## monoclinic TlPu2F8 (C2/m)
r2SCAN+U results
first-neighbor distance r(Pu–F): 2.30 Å
first-neighbor distance r(Tl–F): 2.87 Å

## cubic Ra2MgNpO6 (Fm-3m)
DFT-r2SCAN results
energy above hull (E_hull): 0.0 meV atom⁻¹
cohesive energy: 5.76 eV atom⁻¹
D_calc: 8.84 g/cm³
formation energy with SOC: -3.181 eV atom⁻¹

## Sr2Pt4ZnGe3 (P-4m2)
DFT-r2SCAN results
Pt 5d electron count per atom (filled states): 9.1
mean energy of the filled platinum 5d states measured from the Fermi level: -3.61 eV
Zn 3d electron count per atom (filled states): 10
mean energy of the filled zinc 3d states measured from the Fermi level: -7.49 eV
Ge 4s electron count per atom (filled states): 1.6
mean energy of the filled germanium 4s states measured from the Fermi level: -9.09 eV

## rhombohedral CsLiTl2Cl8 (R32)
r2SCAN+rVV10 results
energy above hull (E_hull): 65 meV atom⁻¹
cohesive energy: 2.81 eV atom⁻¹
D_calc: 4.01 g/cm³
formation energy with SOC: -1.338 eV atom⁻¹

## orthorhombic SrCaZnSbAs (Cmc2_1), (130) facet, terminated by Ca over Zn, from the bulk band edges
r2SCAN+rVV10 results
surface IP: 3.2 eV

## tetragonal SrLaGaO4 (strontium lanthanum gallate) (I4mm), lanthanum-site magnesium
DFT-HSE06 results
remark: further charges may be stable
trap level E_t − E_v (0/-): 1.30 eV
trap depth E_c − E_t (0/-): 3.48 eV

## CO2 (P42/mnm), at 1 GPa
DFT (LDA) results
lowest ω_opt(Γ) (< 0 if imaginary): 144.0 cm^-1

## rhombohedral Ag2UBr6 (R-3)
r2SCAN+U results
m(U): 1.98 μB